Q: What does DFT-r2SCAN give for Y_Zr (next to 12 Cr, 3 Ta and 1 Zr) in Zr-Ta-Cr compound Zr3TaCr8 in Cm (1 in 9)?
A: The lattice parameter a is 8.658 Å, the unit cell dimension b is 5.000 Å, the length of lattice vector c is 8.659 Å, the average of the 16 shortest interatomic distances from the doping site is 2.975 Å and the relative variation of the volume per atom is 0.754 %.

Q: What does DFT-r2SCAN give for WMoO4 (tungsten molybdenum oxide) in Cmmm (-2.25% uniaxial strain along [001])?
A: The lattice parameter a is 7.005 Å, the unit cell dimension b is 7.034 Å, the length of lattice vector c is 2.634 Å, the calculated density is 8.796 g cm⁻³, the nearest-neighbor distance averaged over all atoms is 1.963 Å and the smallest first-neighbour distance of oxygen is 1.943 Å.

Task: estimate the DFT-r2SCAN result for SnGe9 in I-4m2.
Answer: lattice parameter a 4.077 Å, length of lattice vector c 28.87 Å, calculated density 5.345 g cm⁻³ and nearest-neighbor distance averaged over all atoms 2.485 Å

Task: estimate the DFT-r2SCAN result for the Ta-W-Ru compound Ta5W4Ru in P4/mmm.
Answer: lattice parameter a 3.206 Å, length of lattice vector c 16.14 Å, calculated density 17.43 g cm⁻³ and nearest-neighbor distance averaged over all atoms 2.778 Å